Computed values

Cu₂HgS₂SnTe₂ [C2] was studied in r2SCAN, where its mean distance from S to its 4 nearest neighbours equals 2.424 Å.
Within r²SCAN+rVV10, BaLaNi₂Sb₂ [P-3m1] is found to have a field gradient Vzz (Sb) of -7.20 ×10²¹ V/m², a field gradient's asymmetry (Sb) of 0.00, a quadrupole coupling size (Sb) of 94.5 MHz and a highest NQR line (Sb) of 28.4 MHz.
Ce3Ni2B2N3 [I4/mmm] (-1% biaxial strain in the (001) plane) was studied in r2SCAN, where its strain normal to the (001) plane equals 0.644 %.
Within r2SCAN, N₈Na₄Np₃Zn [R-3m] is found to have a cohesive energy of 4.40 eV/atom, a density of 7.38 g/cm³ and a formation energy with spin-orbit coupling of -0.872 eV/atom.